DFT results

Formula & Symmetry & Method & Formation enthalpy [eV/atom] \\
\hline
MnInO$_3$ (indium manganite) & P6$_3$cm & r2SCAN+U & -1.98 \\
Ga$_2$Ru$_2$SrB & P4/mmm & r2SCAN & -0.52 \\
Cs3Na2LaCl9 & P-3m1 & r2SCAN+rVV10 & -2.23 \\
BiAg$_2$SrF$_8$ & P$\bar{1}$ & r2SCAN & -2.43 \\